Calculated properties

Compound	Space group	System	Theory	Result
NaAmBO3	C2/m, no. 12	-	r²SCAN	nearest-neighbour B–O distance 1.38 Å; nearest-neighbour Na–O distance 2.26 Å; nearest-neighbour Am–O distance 2.56 Å
Sc2Zr3N4	C2/m, no. 12	spin-orbit: if heavy	phonons alone in r2SCAN, at 300 K	phonon-limited electrical resistivity at 300 K (r2SCAN, including any spin-orbit correction) 30.43 uOhm cm; r2SCAN electron mean free path at 300 K, including any spin-orbit correction 5.2 nm
CaSn(BO3)2	R-3, no. 148	(10-14) facet, O termination above O and B, from the bulk band edges	HSE06	surface EA 2.40 eV
AgI	P63mc	-	r2SCAN+rVV10	effective hole mass parallel to the ab plane 2.0 m0; c-axis hole effective mass 1.4 m0